First-principles data

We ran DFT (LDA) on cubic Al₄Sb₃As (P4̄3m) (remark: doubtful) and found that its mean electronic dielectric constant ε∞ is 11.64 and its polarization-averaged long-wavelength refractive index is 3.412.